Task: estimate the DFT (r2SCAN) result for PdCu$_{2}$Se$_{4}$ (No. 74).
Answer: formation energy -0.21 eV per atom